Calculated properties

We ran EAM (force field) on Heusler ZrCu2Al and found that its elastic constant C11 is 86.94 GPa, its elastic constant C12 is 97.86 GPa and its elastic constant C44 is 45.05 GPa.